{"formula": "Lu2AuIn", "sg": "Fm-3m", "xc": "r2SCAN", "bulk modulus [GPa]": 85}
{"formula": "orthorhombic GaTeCl", "sg": "Pnnm, orthorhombic", "xc": "rev-vdW-DF2", "density [g/cm³]": 4.45, "energy above competing phases [meV/atom]": -47, "experiment": "GaTeCl (phase not stated): density = 4.17 g/cm³"}